{"compound": "CuHg₂BS₄", "space_group": "No. 82", "system": "(100) facet, 5.4-Å-thick slab", "method": "r²SCAN", "surface electron affinity [eV]": 3.62}
{"compound": "Mg₉SiSb₂N₂", "space_group": "No. 164", "method": "HSE06", "calculated band gap [eV]": 0.32}
{"compound": "AgCuGa₂Te₂Se₂", "space_group": "No. 5", "system": "vanadium substitutional on Cu", "method": "r2SCAN+rVV10 with HSE06 band edges", "remark": "further charges may be stable", "transition level above valence band (+2/+1) [eV]": 0.04, "transition level below conduction band (+2/+1) [eV]": 1.16}
{"compound": "RhBi₂", "space_group": "No. 12", "method": "r2SCAN+rVV10", "mean interband ε2 from 800 to 2500 nm": 33}
{"compound": "C2H9NO6P2", "space_group": "P-1", "system": "holes", "method": "r2SCAN + SOC", "Seebeck coefficient at 600 K (doping 1e+18 per cm³) [μV/K]": 742, "Seebeck coefficient at 600 K (doping 1e+19 per cm³) [μV/K]": 544, "Seebeck coefficient at 600 K (doping 1e+20 per cm³) [μV/K]": 346, "Seebeck coefficient at 600 K (doping 1e+21 per cm³) [μV/K]": 153}
{"compound": "Y₅AuSe₄", "space_group": "No. 87", "system": "(100) facet, 18.1-Å-thick slab", "method": "SevenNet-l3i5 (machine-learned potential)", "surface energy [J/m2]": 0.60}
{"compound": "NiCl₆F₂", "space_group": "No. 12", "method": "r²SCAN", "mean spins with what they induce (Ni) [μB]": 1.74}
{"compound": "Ba₂Ag₂In", "space_group": "No. 71", "method": "r²SCAN", "elastic constant (C11) [GPa]": 58.4, "elastic constant (C12) [GPa]": 29.9, "elastic constant (C13) [GPa]": 24.0, "elastic constant (C22) [GPa]": 38.8, "elastic constant (C23) [GPa]": 23.8, "elastic constant (C33) [GPa]": 50.3}
{"compound": "K₂PtPaO₆", "space_group": "No. 225", "method": "r²SCAN", "electrons per atom (filled shells, K 3p)": 6.0, "band centre from the Fermi level (filled shells, K 3p) [eV]": -11.88, "electrons per atom (filled shells, Pt 5d)": 7.3, "band centre from the Fermi level (filled shells, Pt 5d) [eV]": -4.27, "electrons per atom (filled shells, Pa 6d)": 1.8, "band centre from the Fermi level (filled shells, Pa 6d) [eV]": -3.34}
{"compound": "wurtzite-derived Zn₂PN₃", "method": "revPBE", "formation energy [eV/atom]": -0.22}
{"compound": "InBPAs", "space_group": "P3m1", "method": "LDA (VWN)", "calculated band gap [eV]": 0.00}
{"compound": "double perovskite Sr2AlTaO6", "space_group": "Fm-3m", "method": "r²SCAN", "highest polar longitudinal frequency [cm-1]": 778}
{"compound": "Ag₂F₃", "space_group": "No. 15", "method": "r2SCAN and HSE06", "highest polar longitudinal frequency [cm-1]": 498}
{"compound": "Ce2YbPdPt2Sn3", "space_group": "Amm2", "method": "r²SCAN", "electrons per atom (filled shells, Sn 5s)": 1.3, "band centre from the Fermi level (filled shells, Sn 5s) [eV]": -7.66, "electrons per atom (filled shells, Sn 5p)": 2.7, "band centre from the Fermi level (filled shells, Sn 5p) [eV]": -2.86}
{"compound": "Cs₃BaMg₂Br₉", "space_group": "No. 164", "method": "r2SCAN+rVV10", "formation energy [eV/atom]": -2.00}
{"compound": "bixbyite Y₂O₃", "system": "Vac_O-Hᵢ complex", "method": "HSE06", "binding energy (positive if they attract) (Fermi level at the host's own trapped hole's level) [eV]": -0.49, "binding energy (positive if they attract) (Fermi level at the conduction band's bottom) [eV]": -0.12}
{"compound": "Ba3SrSi8O8N8", "space_group": "P1", "method": "r²SCAN", "remark": "signs depend on the cell's orientation", "Pockels coefficient (r23) [pm/V]": -0.16, "Pockels coefficient (r11) [pm/V]": 0.15, "Pockels coefficient (r42) [pm/V]": -0.12, "Pockels coefficient (r22) [pm/V]": 0.09, "Pockels coefficient (r63) [pm/V]": -0.08, "Pockels coefficient (r52) [pm/V]": 0.06}
{"compound": "FeN₂", "space_group": "No. 58", "system": "(100) facet, terminated by N over Fe", "method": "r²SCAN", "work function [eV]": 5.22}
{"compound": "film of GaPO₄(0001) on CaMg₂Bi₂(0001)", "method": "r2SCAN+rVV10 with HSE06 band edges", "valence offset (film less substrate) [eV]": -5.24, "conduction offset (film less substrate) [eV]": 0.90}
{"compound": "B2CS", "space_group": "I-42d", "system": "C vacancy", "method": "r2SCAN with HSE06 band edges", "remark": "further charges may be stable", "transition level above valence band (+2/0) [eV]": 1.03, "transition level below conduction band (+2/0) [eV]": 1.19, "transition level above valence band (0/-1) [eV]": 1.85, "transition level below conduction band (0/-1) [eV]": 0.37, "transition level above valence band (-1/-2) [eV]": 2.22, "transition level below conduction band (-1/-2) [eV]": 0.00}
{"compound": "WIr₂", "space_group": "No. 12", "method": "vdW-DF-C09", "remark": "doubtful: it includes the strain energy of another functional's geometry", "formation energy [eV/atom]": -0.24}
{"compound": "CuNb₂S₆", "space_group": "No. 12", "method": "r2SCAN+rVV10", "reflectance (450 nm) [%]": 33, "reflectance (550 nm) [%]": 39, "reflectance (633 nm) [%]": 36, "reflectance (650 nm) [%]": 35}
{"compound": "Hf3VN4", "space_group": "Pmm2", "method": "PBEsol", "elastic Debye temperature [K]": 525.1}
{"compound": "Sc5Zr5Ga6", "space_group": "Amm2", "method": "r²SCAN", "resistivity times mean free path along worst axis [×10⁻¹⁶ Ω m²]": 43.9}